Simulation summary

ordered Hg₀.₅Cd₀.₅At₂ [P4̄m2]
functional: r2SCAN+rVV10
calculated minimum direct band gap: 1.03 eV
calculated band gap with SOC: 0.26 eV
calculated minimum direct band gap with spin-orbit coupling: 0.26 eV

Mo₉Se₁₁ [P6₃/m], T/K = 600
functional: r²SCAN
median speed of the phonons responsible for heat conduction along the easiest heat-flow direction: 1.8 km s⁻¹
median lifetime of the phonons responsible for heat conduction along the easiest heat-flow direction: 13 ps

AgBaCa₂ [P4/mmm]
functional: r²SCAN
number of electrons in occupied 5p states per Ba atom: 6.0
occupied Ba 5p band centre relative to EF: -14.54 eV
number of electrons in occupied 4d states per Ag atom: 9.9
occupied Ag 4d band centre relative to EF: -4.96 eV

Au₂GaMg [Fm3̄m], +0.8% equibiaxial strain in (001)
functional: r2SCAN+D4
calculated electronic band gap: 0.00 eV